trigonal SiGeS₂Se₂ [P3̄m1] by r2SCAN+rVV10 -> lowest zone-centre optic mode frequency (negative when imaginary) 38.19 cm⁻¹
trigonal RbMgInBr₆ [P312], with the lattice vectors of RbCdInBr₆ by GGA-PBEsol -> lowest zone-centre optic mode frequency (negative when imaginary) 37.32 cm⁻¹, mean electronic dielectric constant ε∞ 3.118, orientationally averaged refractive index in the long-wavelength limit 1.766, double refraction (ne − no) -0.154
triclinic Bi₂Sb₄O₈Se [P1̄] by GGA-PBEsol -> lowest zone-centre optic mode frequency (negative when imaginary) 59.91 cm⁻¹, mean electronic dielectric constant ε∞ 7.431, orientationally averaged refractive index in the long-wavelength limit 2.726
tetragonal Nb₂Pd [P4/nmm] by GGA-PBEsol -> lowest zone-centre optic mode frequency (negative when imaginary) 70.48 cm⁻¹
orthorhombic Mo₂ZrN [Cmmm] by HISS -> lowest zone-centre optic mode frequency (negative when imaginary) 100.7 cm⁻¹
trigonal Sr₂CdCl₆ [P3̄1m], 1.5 GPa by rVV10 -> lowest zone-centre optic mode frequency (negative when imaginary) -48.67 cm⁻¹
CsLiZnTe2 [I-4m2] by PET-OMAD-S (machine-learned potential) -> lowest zone-centre optic mode frequency (negative when imaginary) 54.42 cm⁻¹
InAl4P5 [R3m], at 3 GPa by GGA-PBEsol -> lowest zone-centre optic mode frequency (negative when imaginary) 48.38 cm⁻¹